Mo4Ti3 in R-3m / r²SCAN / net magnetisation: 0.00 μB per formula unit
CoK2Cl6 in Fm-3m / r²SCAN+U (remark: the magnetic order is undecided) / net magnetisation: 3.00 μB per formula unit
ReNbSe2Te2 in P3m1 / HSE06 (remark: another spin order may be lower) / net magnetisation: 1.62 μB per formula unit
Li3BeO5P in P21 / r²SCAN / net magnetisation: 0.00 μB per formula unit
SnSbSe3 in R3m / r²SCAN+rVV10 / net magnetisation: 0.00 μB per formula unit
VMg4O5 in I4/mmm / r²SCAN+U / net magnetisation: 0.00 μB per formula unit
GeSi2N4 in P63/m / r²SCAN / net magnetisation: 0.00 μB per formula unit
Ba2MnTeO6 in Fm-3m / r²SCAN / net magnetisation: 0.00 μB per formula unit
Ti2AgSe4 in P2/m / r²SCAN / net magnetisation: 0.00 μB per formula unit
CdSb2O4 in P42/mbc / r²SCAN / net magnetisation: 0.00 μB per formula unit
TiTaRu2 in Fm-3m / PBEsol / net magnetisation: 0.00 μB per formula unit
Ti5In3Ga in P63/mcm / PBE / net magnetisation: 0.00 μB per formula unit
Ga2Be2Fe9Nb5 in P-6m2 / r²SCAN / net magnetisation: 4.79 μB per formula unit
Al2Pd8Sb in C2/m / r²SCAN / net magnetisation: 0.00 μB per formula unit
Mn2Pd3Au6 in C2/m / HSE06 (remark: other calculations of this phase find no net moment) / net magnetisation: 9.24 μB per formula unit
Nd7ThRu8O24 in Pm / r²SCAN (remark: 4f moments left out; the magnetic order is undecided) / net magnetisation: 7.00 μB per formula unit
KHgFe2I8 in P-1 / r²SCAN+U+rVV10 / net magnetisation: 0.00 μB per formula unit
GaCo4Fe in C2/m / r²SCAN / net magnetisation: 9.86 μB per formula unit
Zn4RuY2 in P4/nmm / r²SCAN / net magnetisation: 0.00 μB per formula unit
Al5Cu3NiCo in P4mm / r²SCAN (remark: another spin order may be lower) / net magnetisation: 0.67 μB per formula unit
1T-zirconium(IV) telluride / r²SCAN+rVV10 / net magnetisation: 0.00 μB per formula unit
zinc-blende beryllium monosulfide in F-43m / r²SCAN / net magnetisation: 0.00 μB per formula unit
FeLiCl3 in Fddd / r²SCAN+rVV10 / net magnetisation: 0.00 μB per formula unit
MnNb3 in P4/nmm / HSE12 (remark: not the ground state) / net magnetisation: 4.02 μB per formula unit
PdGeAs in P213 / r²SCAN / net magnetisation: 0.00 μB per formula unit
BeSr3O4 in R-3c / r²SCAN / net magnetisation: 0.00 μB per formula unit
Fe5Cr3Mn3Si5 in R3m / PBEsol (remark: doubtful; another spin order may be lower) / net magnetisation: 3.32 μB per formula unit
Mg5B3O9F in Pnma / r²SCAN / net magnetisation: 0.00 μB per formula unit
Cr9CoB6 in I4/m / PBEsol / net magnetisation: 0.00 μB per formula unit
Bi2ZnBa2 in Ibam / r²SCAN+rVV10 / net magnetisation: 0.00 μB per formula unit
Rh3Zr2Ca in P4/mmm / r²SCAN / net magnetisation: 0.00 μB per formula unit
AlRhNiHf in F-43m / r²SCAN / net magnetisation: 0.00 μB per formula unit